DFT results

Compound & Space group & Case & Method & Remark & Highest zone-center phonon frequency [cm⁻¹] \\
\hline
TiHfCAs & P3m1 & - & PBEsol & without LO-TO splitting & 591 \\
B2 CoAl & Pm$\bar{3}$m & under uniaxial strain of +2.25% in the [110] direction & PBEsol & without LO-TO splitting & 349 \\
AlB2-type YB$_{2}$ & - & (10$\bar{1}$0) biaxial strain, ε = -1.5% & PET-MAD-S 1.6 (machine-learned potential) & without LO-TO splitting & 627 \\
Mg3NF3 & Pm-3m & - & PET-OMAD-S (machine-learned potential) & without LO-TO splitting & 590 \\
HfVMoC$_{2}$ & R3m & - & PET-OMat-S (machine-learned potential) & without LO-TO splitting & 652 \\
Ga2AlN3 & I-4m2 & - & PET-OMAD-S (machine-learned potential) & without LO-TO splitting & 724 \\
LaTeBr & Pmmn & - & r2SCAN+D4 & without LO-TO splitting & 160 \\
B1 ScS & - & - & LDA & without LO-TO splitting & 338 \\
BAlP2 & R3m & - & PBEsol & without LO-TO splitting & 706 \\
CsBiO2 & C2/c & - & r2SCAN & without LO-TO splitting & 567 \\
CaZn$_{2}$O$_{3}$ & I4/mmm & - & SevenNet-0 (machine-learned potential) & without LO-TO splitting & 523 \\
CdCS$_{3}$ & R$\bar{3}$c & - & SevenNet-l3i5 (machine-learned potential) & without LO-TO splitting & 782 \\
Ga$_{2}$AlP$_{3}$ & P3m1 & - & PBEsol & without LO-TO splitting & 440 \\
HfRuPtSi2 & I-4m2 & - & r2SCAN & without LO-TO splitting & 571 \\
Au$_{2}$S & Pn$\bar{3}$m & (001) biaxial strain, ε = +1% & PBEsol & without LO-TO splitting & 410 \\
TaVN$_{2}$ & P$\bar{6}$m2 & - & PBE & without LO-TO splitting & 661 \\
SrH2 & Fm-3m & - & PET-OMAD-S (machine-learned potential) & without LO-TO splitting & 852 \\
Ru & - & - & PET-OMAD-S (machine-learned potential) & without LO-TO splitting & 254 \\
H2O2 & P41212 & - & HSE06 & without LO-TO splitting & 3477 \\
TiGe3 & I4/mmm & on the lattice of TiGa3 & PET-OMat-S (machine-learned potential) & without LO-TO splitting & 236 \\
LaAg & Pm-3m & - & PBEsol & without LO-TO splitting & 103 \\
NaCl-type LaSe & - & - & PBEsol & without LO-TO splitting & 188 \\
cubic HgF$_{2}$ & - & - & PBEsol & without LO-TO splitting & 239 \\
CuWMoAl & F$\bar{4}$3m & - & PBEsol & without LO-TO splitting & 297 \\